[GGA-PBE] CuNiO₆Ti₂ (space group R3, No. 146): unit cell volume (hexagonal axes) = 310.2 Å³, number of atoms in the cell = 30, volume per atom = 10.34 Å³
[rVV10] niobium ditelluride (space group R3m, No. 160): cell volume V (hexagonal axes) = 251.8 Å³, number of atoms in the cell = 9
[r²SCAN] Co₂GeMn₄Si (space group P4̄m2, No. 115): volume of the conventional unit cell (8 atoms) = 96.16 Å³
[PET-MAD-S 1.6 (machine-learned potential)] Al₂LaO₆Y (space group R32, No. 155): cell volume V (hexagonal axes, Z = 3) = 315.6 Å³, volume per atom = 10.52 Å³